Simulation summary

Calculations on the (310) surface of Y2VO4(PO4) (space group I-4m2) (ending in O (out of YVO2) over O, O, YP and O, from the bulk band edges) with r2SCAN meta-GGA yield a surface ionisation energy of 7.86 eV.
With HSE06 hybrid DFT, we obtain for a Ba₂Ag₂NiO₂Se₂(001) slab (space group I4/mmm) (outermost layer a half layer of Se, subsurface Ba, from the bulk band edges) a surface ionisation energy of 5.18 eV.
With HSE06 hybrid DFT, we obtain for a Hg₂GeSiP₄(001) slab (space group I-4) (outermost layer a half layer of P, subsurface HgGe, from the bulk band edges) a surface ionisation energy of 5.54 eV.
With r2SCAN+rVV10, we obtain for the (114) surface of CdZn3Se4 (space group P-4m2) (ending in CdZn3Se4 over CdZn3Se4, from the bulk band edges) a surface ionisation energy of 5.92 eV.
With r2SCAN meta-GGA, we obtain for a Mg₅CdO₆(131) slab (space group C2/m) (outermost layer O, subsurface Mg₅CdO₄, from the bulk band edges) a surface ionisation energy of 4.92 eV.
With r2SCAN meta-GGA, we obtain for the (110) surface of MgCdZn2S4 (space group I-42m) (ending in MgCdS2 over Zn2S2, from the bulk band edges) a surface ionisation energy of 6.20 eV.
With HSE06 hybrid DFT, we obtain for a C₉H₇BrCuN₃O₂(103) slab (space group P-1) (outermost layer 2 H (out of C₃H₂), subsurface O (out of O₂NH), C₂NHBr (out of C₃N₂HBr), a half layer of C, CN (out of C₃N₂HBr), ONH (out of O₂NH), 3 C (out of C₃H₂) and CuH, from the bulk band edges) a surface ionisation energy of 5.72 eV.
Calculations on a sheet of SnGeS2Se2 (space group Cm) (4 layers) with TM (remark: doubtful) yield a surface ionisation energy of 5.32 eV.
Calculations on a Rb₂WBr₆(20-1) slab (space group C2/m) (outermost layer RbBr₃, subsurface W, from the bulk band edges) with r2SCAN+U+rVV10 yield a surface ionisation energy of 6.07 eV.
Calculations on a NaCNS(110) slab (space group Pnma) (9.6 Å film) with HSE06 hybrid DFT yield a surface ionisation energy of 6.00 eV.
Calculations on the (100) surface of CuSnIrS4 (space group Imma) (ending in Sn over S, from the bulk band edges) with r2SCAN meta-GGA yield a surface ionisation energy of 4.70 eV.
Calculations on the (010) surface of ZnBi2O4 (space group C2/m) (3.4 Å film) with r2SCAN+rVV10 yield a surface ionisation energy of 5.76 eV.
Calculations on the (0001) surface of Mo2SeS3 (space group P-6m2) (ending in S over Mo, S, S, Mo, S and Se, from the bulk band edges) with HSE06 hybrid DFT yield a surface ionisation energy of 5.65 eV.
Calculations on an alpha-PrB₃O₆(010) slab (outermost layer 2 B, subsurface 2 O, from the bulk band edges) with r2SCAN meta-GGA (remark: 4f levels left out) yield a surface ionisation energy of 7.48 eV.
Calculations on a Cu₂ZnSnSe₂S₂(100) slab (space group Fmm2) (outermost layer ZnSnSe₂, subsurface Cu₂S₂, from the bulk band edges) with HSE06 hybrid DFT yield a surface ionisation energy of 5.68 eV.
Calculations on the (010) surface of Cu2HgGeS3Se (space group Cm) (3.9 Å film) with DFT (PBEsol) yield a surface ionisation energy of 5.80 eV.